Calculated properties

## Ba1 Cl6 Mg2 (space group P-31m, trigonal)
r²SCAN results
B0: 33 GPa

## TiAl3-type VPt3, -0.75% [110] uniaxial strain
GGA-PBEsol results
frequency of the lowest Γ-point optical mode (negative values denote imaginary frequencies): 114.8 cm-1

## weberite-type La3TaO7
r²SCAN results
shear modulus G: 72.3 GPa
tensile modulus: 183 GPa
Poisson ratio (ν): 0.27
mass density: 7.14 g/cm3
K: 125 GPa
universal elastic anisotropy (AU): 0.32

## Bi1 S2 Tl1 (space group R-3m, rhombohedral), bismuth-on-thallium antisite defect
r²SCAN+rVV10 with HSE06 band edges results
(+2/+1) level relative to the valence band maximum: 0.83 eV
(+2/+1) level's depth below the conduction band minimum: 0.00 eV
(+1/0) level relative to the valence band maximum: 0.83 eV
(+1/0) level's depth below the conduction band minimum: 0.00 eV

## C1 Ni6 Zn2 (space group Fm-3m, cubic), silver on the zinc site, 1-in-8 replacement
WC results
remark: doubtful: it includes the strain energy of another functional's geometry
substitution energy: 1.8 eV

## Co3 Li4 Mn1 O8 (space group P-1, triclinic)
r²SCAN+U results
convex hull distance ΔE_hull: 35 meV/atom
mass density: 4.88 g/cm3

## Ba5Bi2O10 (space group Cc), (010) surface, ending in Ba2O2 over O
r²SCAN results
calculated surface bandgap Eg: 1.08 eV

## Ga3 Pd1 Rh2 (space group P4/mmm, tetragonal)
rSCAN results
mean atomic volume: 14 Å3/atom

## Pb1 V3 (space group Cmcm, orthorhombic)
GGA-PBEsol results
remark: without LO-TO splitting
ω_max(Γ): 286 cm-1

## N2 Pd1 Rh1 Sr2 (space group Pmmm, orthorhombic)
r²SCAN results
resistivity–mean free path product along the worst axis: 186 ×10⁻¹⁶ Ω m²

## PaN (space group Fm-3m)
r²SCAN results
net magnetic moment μ: 0.0 Bohr magnetons per atom

## F6 Mn1 Sn1 V1 (space group P-31c, trigonal)
r²SCAN+U results
B0: 69 GPa